First-principles data

Th(SO4)(OH)2 (space group No. 62) / r²SCAN / position of the strongest infrared absorption band: 1087 cm-1 / IR intensity of the most intense mode: 1310 km/mol / total infrared intensity: 7902 km/mol / frequency of the highest polar LO mode: 3737 cm-1
As2Se2S (space group No. 12) / r²SCAN+rVV10 and r²SCAN / position of the strongest infrared absorption band: 54 cm-1 / IR intensity of the most intense mode: 735 km/mol / total infrared intensity: 3022 km/mol / frequency of the highest polar LO mode: 351 cm-1
Sr4Se3S (space group No. 166) / r²SCAN+rVV10 and r²SCAN / position of the strongest infrared absorption band: 142 cm-1 / IR intensity of the most intense mode: 675 km/mol / total infrared intensity: 1880 km/mol / frequency of the highest polar LO mode: 263 cm-1
BaBiAlO4 (space group No. 11) / r²SCAN / position of the strongest infrared absorption band: 679 cm-1 / IR intensity of the most intense mode: 884 km/mol / total infrared intensity: 4303 km/mol / frequency of the highest polar LO mode: 827 cm-1
Ca6Se5S (space group No. 12) / r²SCAN+rVV10 and r²SCAN / position of the strongest infrared absorption band: 198 cm-1 / IR intensity of the most intense mode: 695 km/mol / total infrared intensity: 3902 km/mol / frequency of the highest polar LO mode: 288 cm-1
Na3Sc(BO3)2 (space group No. 14) / r²SCAN / position of the strongest infrared absorption band: 1228 cm-1 / IR intensity of the most intense mode: 3040 km/mol / total infrared intensity: 10351 km/mol / frequency of the highest polar LO mode: 1405 cm-1
RhAsS (space group No. 29) / r²SCAN / position of the strongest infrared absorption band: 254 cm-1 / IR intensity of the most intense mode: 149 km/mol / total infrared intensity: 599 km/mol / frequency of the highest polar LO mode: 386 cm-1
Rb2PtTe2 (space group Immm) / r²SCAN+rVV10 and r²SCAN / position of the strongest infrared absorption band: 181 cm-1 / IR intensity of the most intense mode: 52.7 km/mol / total infrared intensity: 198 km/mol / frequency of the highest polar LO mode: 185 cm-1
Cu2MnO5 (space group No. 2) / r²SCAN+U and HSE06 / position of the strongest infrared absorption band: 877 cm-1 / IR intensity of the most intense mode: 1651 km/mol / total infrared intensity: 5884 km/mol / frequency of the highest polar LO mode: 943 cm-1
Mo2O3 (space group No. 167) / r²SCAN+U and HSE06 / position of the strongest infrared absorption band: 478 cm-1 / IR intensity of the most intense mode: 1811 km/mol / total infrared intensity: 3924 km/mol / frequency of the highest polar LO mode: 655 cm-1
YBiO4 (space group No. 88) / r²SCAN / position of the strongest infrared absorption band: 566 cm-1 / IR intensity of the most intense mode: 1254 km/mol / total infrared intensity: 4653 km/mol / frequency of the highest polar LO mode: 651 cm-1
hexagonal LiAl2(OH)6Cl / r²SCAN+rVV10 and r²SCAN / position of the strongest infrared absorption band: 3642 cm-1 / IR intensity of the most intense mode: 3955 km/mol / total infrared intensity: 11505 km/mol / frequency of the highest polar LO mode: 3713 cm-1